First-principles data

TaSb2 (space group I4/mcm) by r2SCAN -> small-sphere absorption in water over the 400–700 nm range 9.8 μm²/μm³, small-sphere absorption in water over the 700–1350 nm range 5.6 μm²/μm³
YbMo2Al4 (space group I4/mmm) by r2SCAN -> small-sphere absorption in water over the 400–700 nm range 15 μm²/μm³, small-sphere absorption in water over the 700–1350 nm range 6.0 μm²/μm³
BaAu (space group Cmcm) by r2SCAN -> small-sphere absorption in water over the 400–700 nm range 33 μm²/μm³, small-sphere absorption in water over the 700–1350 nm range 10 μm²/μm³
Tm2Pd2Pb (space group P4/mbm) by r2SCAN -> small-sphere absorption in water over the 400–700 nm range 16 μm²/μm³, small-sphere absorption in water over the 700–1350 nm range 5.5 μm²/μm³
Ca3InAs2N (space group Immm) by r2SCAN -> small-sphere absorption in water over the 400–700 nm range 4.7 μm²/μm³, small-sphere absorption in water over the 700–1350 nm range 2.3 μm²/μm³
Fe5Co3 (space group R-3m) by r2SCAN -> small-sphere absorption in water over the 400–700 nm range 14 μm²/μm³, small-sphere absorption in water over the 700–1350 nm range 5.6 μm²/μm³
SrAg2ZnSn (space group Imm2) by r2SCAN -> small-sphere absorption in water over the 400–700 nm range 22 μm²/μm³, small-sphere absorption in water over the 700–1350 nm range 4.9 μm²/μm³
SrCa2Pt2 (space group Cmc21) by r2SCAN -> small-sphere absorption in water over the 400–700 nm range 24 μm²/μm³, small-sphere absorption in water over the 700–1350 nm range 8.7 μm²/μm³
ScGaTe2 (space group R-3m) by r2SCAN+rVV10 -> small-sphere absorption in water over the 400–700 nm range 7.5 μm²/μm³, small-sphere absorption in water over the 700–1350 nm range 0.78 μm²/μm³
HfNiSi3 (space group Cmmm) by r2SCAN -> small-sphere absorption in water over the 400–700 nm range 11 μm²/μm³, small-sphere absorption in water over the 700–1350 nm range 4.2 μm²/μm³
Sc2ZrAl6 (space group P6/mmm) by r2SCAN -> small-sphere absorption in water over the 400–700 nm range 11 μm²/μm³, small-sphere absorption in water over the 700–1350 nm range 5.8 μm²/μm³
Sc3HfCu2 (space group P4mm) by r2SCAN -> small-sphere absorption in water over the 400–700 nm range 22 μm²/μm³, small-sphere absorption in water over the 700–1350 nm range 6.5 μm²/μm³
Hf5O2N5 (space group C2/m) by r2SCAN -> small-sphere absorption in water over the 400–700 nm range 5.5 μm²/μm³, small-sphere absorption in water over the 700–1350 nm range 12 μm²/μm³
Pt3Au2In8 (space group Cmmm) by r2SCAN -> small-sphere absorption in water over the 400–700 nm range 16 μm²/μm³, small-sphere absorption in water over the 700–1350 nm range 4.1 μm²/μm³
Sc3RhIr2Sn3 (space group P-62m) by r2SCAN -> small-sphere absorption in water over the 400–700 nm range 9.7 μm²/μm³, small-sphere absorption in water over the 700–1350 nm range 5.6 μm²/μm³
YPd4CuAl2 (space group R-3m) by r2SCAN -> small-sphere absorption in water over the 400–700 nm range 28 μm²/μm³, small-sphere absorption in water over the 700–1350 nm range 3.9 μm²/μm³